First-principles data

Compound, Space group, Functional, Volume after relaxation with a machine learning potential [Å3/atom], MLIP formation energy (MLIP-relaxed structures) [eV atom⁻¹], Machine-learned force field energy above the hull of competing phases at MLFF-optimised geometries [meV atom⁻¹]
Sr2As, P1, "the learned potential PET-MAD, at its own relaxed structure and not DFT's", 35.20, -1.099, 36
Co3P4, C2/m, "the learned potential PET-OMATPES, at its own relaxed structure and not DFT's", 12.08, -0.427, 91